First-principles data

At the DFT (PBEsol) level, ZrGe3 [Cmcm] shows a cell volume V (Z = 4) of 286.4 Å³ and a volume per atom of 17.90 Å³.
According to r2SCAN+D3(BJ)-ATM, antifluorite Mg2Sn [Fm-3m] has a cell volume V of 304.5 Å³, a number of atoms in the cell of 12 and a volume per atom of 25.38 Å³.
At the r2SCAN meta-GGA level, InAl7Ta16O48 [Fmmm] shows a cell volume V of 3136 Å³, a number of formula units Z of 4 and a volume per atom of 10.89 Å³.
At the DFT (PBEsol) level, Nb2C [P-3m1] shows a cell volume V of 41.38 Å³, a number of formula units Z of 1 and a volume per atom of 13.79 Å³.